DFT results

We ran GGA-PBEsol on Fe₃Pb (P6₃/mmc) and found that its cell volume V (8 atoms) is 114.1 Å³ and its volume per atom is 14.27 Å³.

We ran r2SCAN meta-GGA on Ag₂AlLiSc₄ (R3̄m) and found that its volume of the unit cell (hexagonal axes) is 481.2 Å³, its number of atoms in the cell is 24 and its volume per atom is 20.05 Å³.